First-principles data

Q: What does r2SCAN with HSE06 band edges give for v_Pr in Pr₂(HPO₃)₃·H₂O (space group P2₁/c) (site 4e at 0.09 0.21 0.46, in equilibrium with the phases into which the crystal would decompose)?
A: The formation energy with Fermi level at valence band top (charge +1) is 3.99 eV, the formation energy with Fermi level at valence band top (charge -1) is 6.62 eV and the formation energy with Fermi level at valence band top (charge -3) is 15.23 eV.

Q: What does r2SCAN give for TiCuSi (space group Pnma)?
A: The resistivity times mean free path along worst axis is 23.8 ×10⁻¹⁶ Ω m².

Task: estimate the G0W0 from r2SCAN result for AgCrO₄ (space group P-1) (start: r²SCAN).
Answer: splitting of the conduction edge between the spins by G0W0 from r2SCAN 0.00 eV and splitting of the valence edge between the spins by G0W0 from r2SCAN 0.00 eV

Task: estimate the r2SCAN + spin-orbit coupling result for electrons in MoSeS (space group P-6m2) (remark: The undoped crystal's own electrons and holes change the coefficient by 10 μV/K or more up to 10¹⁸ per cm³ at 600 K and up to 10¹⁹ at 900 K, and the second set's often at heavier doping and lower temperature too. Those values hang on the gap, and on giving electrons and holes the same relaxation time. r2SCAN usually makes a gap too narrow. HSE06 gives these bands a gap of 0.97 eV).
Answer: highest power factor over relaxation time (300 K) 8.7 ×10¹⁰ W/(m K² s), highest power factor over relaxation time (600 K) 16 ×10¹⁰ W/(m K² s) and highest power factor over relaxation time (900 K) 24 ×10¹⁰ W/(m K² s)

Q: What does r2SCAN give for Zr₂S₃Cl (space group R-3m)?
A: The calculated band gap is 0.00 eV.

Q: What does HSE06 + spin-orbit coupling give for CdIn₄As₄Se (space group R3m)?
A: The undoped Seebeck coefficient (300 K) is -457 μV/K, the undoped Seebeck coefficient (600 K) is -260 μV/K and the undoped Seebeck coefficient (900 K) is -192 μV/K.

Q: What does r2SCAN give for MnFeGa (space group P4/mmm)?
A: The volume is 13.3 Å³ per atom.

Q: What does r2SCAN give for the (11-20) surface of Fe6Al2B (space group P-62m)?
A: The surface energy is 2.16 J/m².

Q: What does r2SCAN give for orthorhombic PrGaO₃?
A: The strongest infrared line is 272 cm-1, the strongest infrared line's intensity is 540 km/mol, the total infrared intensity is 4231 km/mol and the highest polar longitudinal frequency is 653 cm-1.

Q: What does r2SCAN+rVV10 give for Fd-3m Ti2C(110) on Fm-3m TiN(100), fit 2?
A: The work of separation is 2.39 J/m², the shortest distance across is 2.00 Å and the contact potential is 0.911 eV.

Task: estimate the r2SCAN+D3(BJ) result for 2H-NbS2 (space group P63/mmc).
Answer: lowest optical phonon at the zone centre (negative if imaginary) 34.03 cm⁻¹

Q: What does r2SCAN+rVV10 give for KNaNb₂O₄ (space group P-3m1)?
A: The calculated band gap is 1.66 eV.

Q: What does r2SCAN give for Al6WO12 (space group R-3)?
A: The density is 4.14 g/cm³, the energy above competing phases is 292 meV/atom and the cohesive energy is 6.16 eV/atom.

Q: What does PBEsol give for MgGdAg (space group P-62m) (remark: not the ground state)?
A: The net moment is 2.46 μB per atom.

Q: What does r2SCAN give for Ba4SnBi (space group I41/amd)?
A: The calculated band gap with spin-orbit coupling is 0.00 eV.

Q: What does r2SCAN give for a LuCoSn(101) slab (space group Pnma) (remark: on (101), next to Co and Lu)?
A: The energy of NH3's fragments side by side in r2SCAN is -2.73 eV.